Compound, Space group, System, Method, Remark, Result
Ba2Zn4Sn3Bi, P-4m2, -, DFT (r2SCAN), -, "electrons per atom (filled shells, Ba 5p) 6.0; band centre from the Fermi level (filled shells, Ba 5p) -14.08 eV; electrons per atom (filled shells, Zn 3d) 10; band centre from the Fermi level (filled shells, Zn 3d) -7.65 eV; electrons per atom (filled shells, Sn 5s) 1.7; band centre from the Fermi level (filled shells, Sn 5s) -7.41 eV"
BaSr3Ge2, Pmc21, -, DFT (r2SCAN), -, mean longitudinal polar phonon 16 meV
monoclinic Li₃LuI₆, C2, -, DFT (r2SCAN), -, density 4.69 g/cm³; energy above competing phases 15 meV/atom; cohesive energy 3.10 eV/atom
hexagonal CsZnSb, P6̄m2, -, TASK, -, electron effective mass 0.08 m_e
amorphous Al0.6Ca0.4O1.3 on Ge, -, -, r2SCAN with hybrid band edges, a learned potential made the glass; this method failed its lab check, electron barrier 3.037 eV; hole barrier 2.862 eV
tetragonal Ag₂CoF₆, P4₂/mnm, -, r2SCAN+U, -, nearest neighbours (Co–F) 1.84 Å; nearest neighbours (Ag–F) 2.18 Å
rhombohedral Sc₃ZrCo₃Pd₄Sn₄, R3m, "double counting: fixed, bands: r2scan, kelvin: 600", "r2SCAN+DMFT at 600 K with a fixed double counting, paramagnetic", -, paramagnet's gap by DMFT 0.0 eV
tetragonal Mn₂IrGa, P4/mmm, -, DFT (r2SCAN), -, unscreened plasma energy of free electrons 4.21 eV; least unscreened plasma energy over polarisations 3.68 eV; lowest plasmon 16.35 eV; sunlight absorbed by an opaque piece 43 %; daylight through a 10 nm film 22 %; width of hyperbolic range 0.00 eV